Computed values

cubic ordered K0.25Li0.75 (Fm-3m); PBEsol (remark: doubtful: the cell and its end members may not have kept one structure); ΔH_mix from the Im-3m end members K and Li 164.8 meV per atom